Computed values

We ran HSE06 on a thortveitite-type In2Si2O7(0 0 1) slab (outermost layer half a layer of In, subsurface 2 O, from the bulk band edges) and found that its surface ionization potential is 8.92 eV.
When a PdF2-type MgF2(1 0 0) slab (outermost layer F, subsurface Mg, from the bulk band edges) is calculated with HSE06, the surface ionization potential is 10.96 eV.
We ran r²SCAN+rVV10 on an In4GeSb2Te(0 0 1) slab (I-42m) (outermost layer half a layer of Sb, subsurface 2 In, from the bulk band edges) and found that its surface ionization potential is 4.83 eV.
We ran HISS on a NbScN2(11-20) slab (P63/mmc) (7.6-Å-thick slab) (remark: doubtful: the k-points may have missed a band edge, or a crossing of bands) and found that its surface ionization potential is 3.38 eV.
We ran r2SCAN on an AlAgSe2(01-18) slab (R-3m) (outermost layer Se, subsurface AgAl, from the bulk band edges) and found that its surface ionization potential is 6.29 eV.
We ran r2SCAN on the (110) surface of YCu7O12 (Im-3) (ending in half a plane of O over 2 O and O, from the bulk band edges) and found that its surface ionization potential is 6.58 eV.
When the (11-20) surface of Ca3MoO6 (R-3) (ending in O (out of CaO2) over 2 Ca, from the bulk band edges) is calculated with HSE06, the surface ionization potential is 5.81 eV.
We ran r2SCAN on an orthorhombic perovskite CdKF3(0 1 0) slab (outermost layer KF, subsurface F, from the bulk band edges) and found that its surface ionization potential is 6.30 eV.
When the (100) surface of θ-Al2O3 (C2/m) is calculated with r²SCAN+rVV10, the surface ionization potential is 7.12 eV.
We ran HSE06 on a GaScO3(21-30) slab (P63cm) (outermost layer Ga0.5O (out of GaScO3), subsurface half a layer of O, ScGa0.5O (out of ScGaO), half a layer of O and GaScO3, from the bulk band edges) and found that its surface ionization potential is 7.28 eV.
We ran r2SCAN on a TbHTe(11-22) slab (P-6m2) (remark: 4f levels left out) and found that its surface ionization potential is 4.63 eV.
We ran HSE06 on the (010) surface of MnGe2F6 (P21/c) (ending in Ge over F, F and F, from the bulk band edges) and found that its surface ionization potential is 6.94 eV.
When the (11-20) surface of GaAl3AsSb3 (P3m1) (10.7 Å film) is calculated with LDA, the surface ionization potential is 5.14 eV.
When an Au5Y2F21(0 1 0) slab (P2/c) (outermost layer 2 F, subsurface 2 F, Au, 2 F, Au2F4 and 2 F, from the bulk band edges) is calculated with HSE06, the surface ionization potential is 11.66 eV.
When a V3NbO10(1 0 2) slab (P-4m2) (outermost layer 2 O (out of VO3), subsurface V, O (out of VO), NbO (out of NbO3) and 2 O, from the bulk band edges) is calculated with r²SCAN+rVV10, the surface ionization potential is 7.30 eV.
When a rock-salt CaSe(2 1 0) slab (Fm-3m) (outermost layer CaSe, subsurface CaSe, from the bulk band edges) is calculated with r²SCAN+rVV10, the surface ionization potential is 5.01 eV.